First-principles data

NaAg3Cl4 [I-42m, tetragonal] | r²SCAN+rVV10 | hull distance 72 meV atom⁻¹ | atomisation energy per atom 2.96 eV per atom | calculated density 4.51 g/cm^3
NaHI2 [Pnma, orthorhombic] | r²SCAN+rVV10 | hull distance 38 meV atom⁻¹ | atomisation energy per atom 2.29 eV per atom | calculated density 3.74 g/cm^3 | ΔHf (incl. SOC) -0.686 eV per atom